Formula	Space group	Method	Remark	Result
AgBr5Fe	C2/c, No. 15	r²SCAN+U+rVV10	-	convex hull distance ΔE_hull 85 meV per atom; N(EF) 0.17 per eV per atom; bare Sommerfeld coefficient 2.80 mJ/(mol K²); density 4.29 g/cm3
AsAu4La	F-43m, No. 216	r2SCAN	-	convex hull distance ΔE_hull 145 meV per atom; atomisation energy per atom 3.88 eV/atom; N(EF) 0.05 per eV per atom; bare Sommerfeld coefficient 0.72 mJ/(mol K²); density 13.28 g/cm3; formation energy E_f calculated with spin–orbit coupling (SOC) -0.474 eV/atom
Ca2Pd3Sn	R-3m, No. 166	r2SCAN	-	convex hull distance ΔE_hull 0.0 meV per atom; atomisation energy per atom 4.09 eV/atom; N(EF) 0.26 per eV per atom; bare Sommerfeld coefficient 3.66 mJ/(mol K²); density 7.07 g/cm3; formation energy E_f calculated with spin–orbit coupling (SOC) -0.802 eV/atom
CoPt9Rh2	P4/mmm, No. 123	r2SCAN	-	convex hull distance ΔE_hull 10 meV per atom; atomisation energy per atom 5.62 eV/atom; N(EF) 1.30 per eV per atom; bare Sommerfeld coefficient 36.8 mJ/(mol K²); density 18.92 g/cm3; formation energy E_f calculated with spin–orbit coupling (SOC) -0.054 eV/atom
As8Au3O10Sm10	I4/m, No. 87	r2SCAN	4f levels left out	convex hull distance ΔE_hull 0.0 meV per atom; N(EF) 0.05 per eV per atom; bare Sommerfeld coefficient 3.7 mJ/(mol K²); density 7.90 g/cm3; formation energy E_f calculated with spin–orbit coupling (SOC) -2.440 eV/atom
Au4Ba5In	P4/mmm, No. 123	r2SCAN	-	convex hull distance ΔE_hull 36 meV per atom; atomisation energy per atom 3.34 eV/atom; N(EF) 0.79 per eV per atom; bare Sommerfeld coefficient 18.6 mJ/(mol K²); density 7.99 g/cm3; formation energy E_f calculated with spin–orbit coupling (SOC) -0.698 eV/atom
Al2CuPd8	C2/m, No. 12	r2SCAN	-	convex hull distance ΔE_hull 33 meV per atom; atomisation energy per atom 4.47 eV/atom; N(EF) 0.39 per eV per atom; bare Sommerfeld coefficient 10.2 mJ/(mol K²); density 10.17 g/cm3
B2FeHf2	Cmmm, No. 65	r2SCAN	-	convex hull distance ΔE_hull 76 meV per atom; atomisation energy per atom 6.60 eV/atom; N(EF) 0.42 per eV per atom; bare Sommerfeld coefficient 4.95 mJ/(mol K²); density 11.69 g/cm3; formation energy E_f calculated with spin–orbit coupling (SOC) -0.647 eV/atom
AuC2GaSc4	P-6m2, No. 187	r2SCAN	-	convex hull distance ΔE_hull 72 meV per atom; atomisation energy per atom 5.37 eV/atom; N(EF) 0.50 per eV per atom; bare Sommerfeld coefficient 9.36 mJ/(mol K²); density 5.78 g/cm3; formation energy E_f calculated with spin–orbit coupling (SOC) -0.671 eV/atom
GaSeY2	Cmcm, No. 63	r2SCAN	-	convex hull distance ΔE_hull 0.0 meV per atom; atomisation energy per atom 4.84 eV/atom; N(EF) 0.39 per eV per atom; bare Sommerfeld coefficient 3.64 mJ/(mol K²); density 5.68 g/cm3
MgPt2Sc	P4/mmm, No. 123	r2SCAN	-	convex hull distance ΔE_hull 0.0 meV per atom; atomisation energy per atom 5.41 eV/atom; N(EF) 0.32 per eV per atom; bare Sommerfeld coefficient 3.00 mJ/(mol K²); density 11.48 g/cm3; formation energy E_f calculated with spin–orbit coupling (SOC) -1.107 eV/atom
Ac3Ga6O14	P321, No. 150	r2SCAN	-	convex hull distance ΔE_hull 41 meV per atom; atomisation energy per atom 5.50 eV/atom; N(EF) 0.44 per eV per atom; bare Sommerfeld coefficient 24.2 mJ/(mol K²); density 6.96 g/cm3; formation energy E_f calculated with spin–orbit coupling (SOC) -2.570 eV/atom